Within the study of a defect (r2SCAN+rVV10, against HSE06's band edges), interstitial H in CsNaTe (space group P4/nmm) is found to have a defect's formation energy in mid-gap, under the growth that favours it of 2.10 eV.
An Ag vacancy (V_Ag) in trigonal YAgTe2 (space group P3m1, #156) was studied in the study of a defect (r2SCAN, against HSE06's band edges), where its defect's formation energy in mid-gap, under the growth that favours it equals -0.36 eV.
Within the study of a defect (r2SCAN, against HSE06's band edges, with one trapped carrier's self-interaction removed), a N-on-O substitution (N_O) in orthorhombic uranyl dibromide (space group Pnma, #62) is found to have a defect's formation energy in mid-gap, under the growth that favours it of 3.66 eV.
Within the study of a defect (r2SCAN, against HSE06's band edges), H in an interstitial position (H_i) in monoclinic InAlS3 (space group Cc, #9) is found to have a defect's formation energy in mid-gap, under the growth that favours it of 0.99 eV.
A Na-on-Pb substitution (Na_Pb) in orthorhombic PbThTe3 (space group Pnma, #62) was studied in the study of a defect (r2SCAN+rVV10, against HSE06's band edges), where its defect's formation energy in mid-gap, under the growth that favours it equals 0.22 eV.
The H self-interstitial (H_i) in tetragonal SrZnH4 (space group I41/a, #88) was studied in the study of a defect (r2SCAN, against HSE06's band edges), where its defect's formation energy in mid-gap, under the growth that favours it equals 0.20 eV.
Within the study of a defect (r2SCAN, against HSE06's band edges), H in an interstitial position (H_i) in HP-bismuth trioxide (space group P31c, #159) is found to have a defect's formation energy in mid-gap, under the growth that favours it of -0.22 eV.
Within the study of a defect (r2SCAN, against HSE06's band edges), a N-on-O substitution (N_O) in tetragonal SrAu2O2 (space group I41/amd, #141) is found to have a defect's formation energy in mid-gap, under the growth that favours it of 3.13 eV.
Within the study of a defect (r2SCAN+rVV10, against HSE06's band edges), a S vacancy (V_S) in rhombohedral Tl2SrXeS2 (space group R-3m, #166) is found to have a defect's formation energy in mid-gap, under the growth that favours it of 2.34 eV.
Within the study of a defect (r2SCAN+rVV10, against HSE06's band edges), interstitial H in Na2ThTe3 (space group C2/m) is found to have a defect's formation energy in mid-gap, under the growth that favours it of 1.47 eV.
A P-on-S substitution (P_S) in tetragonal B2SeS2 (space group I41md, #109) was studied in the study of a defect (r2SCAN+rVV10, against HSE06's band edges, with one trapped carrier's self-interaction removed), where its defect's formation energy in mid-gap, under the growth that favours it equals 1.08 eV.
H in an interstitial position (H_i) in rhombohedral Ca2BiI (space group R-3m, #166) was studied in the study of a defect (r2SCAN, against HSE06's band edges), where its defect's formation energy in mid-gap, under the growth that favours it equals 1.15 eV and its formation energy of interstitial H⁺ at the valence-band top, from H2 gas equals 0.91 eV.
An In-on-Sn substitution (In_Sn) in tetragonal TlSn2Cl5 (space group I4/mcm, #140) was studied in the study of a defect (r2SCAN+rVV10, against HSE06's band edges), where its defect's formation energy in mid-gap, under the growth that favours it equals 0.49 eV and its peak energy of the emission equals 0.74 eV.
Within the study of a defect (r2SCAN+rVV10, against HSE06's band edges), H in an interstitial position (H_i) in cubic CdRh2S4 (space group Fd-3m, #227) is found to have a defect's formation energy in mid-gap, under the growth that favours it of 1.67 eV.